{"compound": "orthorhombic K2NaTiF6", "space_group": "Immm, no. 71", "method": "r²SCAN+U", "mean net atomic charge of K from Bader analysis [e]": 0.90, "mean net atomic charge of Na from Bader analysis [e]": 0.90, "mean net atomic charge of Ti from Bader analysis [e]": 2.18, "mean net atomic charge of F from Bader analysis [e]": -0.82}
{"compound": "Y2PdAl", "space_group": "P4/mmm", "method": "DFT-r2SCAN", "mean net atomic charge of Y from Bader analysis [e]": 1.54, "mean net atomic charge of Pd from Bader analysis [e]": -1.75, "mean net atomic charge of Al from Bader analysis [e]": -1.32}
{"compound": "triclinic C8H32N4O16P4", "space_group": "P-1, no. 2", "method": "r²SCAN+rVV10", "mean net atomic charge of C from Bader analysis [e]": 0.29, "mean net atomic charge of H from Bader analysis [e]": 0.33, "mean net atomic charge of P from Bader analysis [e]": 3.85, "mean net atomic charge of O from Bader analysis [e]": -1.49, "mean net atomic charge of N from Bader analysis [e]": -1.15}
{"compound": "tetragonal CaAg4Al4", "space_group": "I4/m, no. 87", "method": "DFT-r2SCAN", "mean net atomic charge of Ca from Bader analysis [e]": 1.49, "mean net atomic charge of Ag from Bader analysis [e]": -1.55, "mean net atomic charge of Al from Bader analysis [e]": 1.18}
{"compound": "C8H9ClO2", "space_group": "Pnma", "method": "r²SCAN+rVV10", "mean net atomic charge of C from Bader analysis [e]": 0.25, "mean net atomic charge of H from Bader analysis [e]": 0.07, "mean net atomic charge of O from Bader analysis [e]": -1.16, "mean net atomic charge of Cl from Bader analysis [e]": -0.27}
{"compound": "BaTi6O12", "space_group": "C2/m", "method": "r²SCAN+U", "mean net atomic charge of Ba from Bader analysis [e]": 1.70, "mean net atomic charge of Ti from Bader analysis [e]": 2.28, "mean net atomic charge of O from Bader analysis [e]": -1.28}
{"compound": "rhombohedral zinc", "space_group": "R-3m, no. 166", "method": "DFT-r2SCAN", "mean net atomic charge of Zn from Bader analysis [e]": 0.00}
{"compound": "AgBi2CuSe4", "space_group": "Pmn21", "method": "r²SCAN+rVV10", "mean net atomic charge of Ag from Bader analysis [e]": 0.31, "mean net atomic charge of Bi from Bader analysis [e]": 1.00, "mean net atomic charge of Cu from Bader analysis [e]": 0.44, "mean net atomic charge of Se from Bader analysis [e]": -0.69}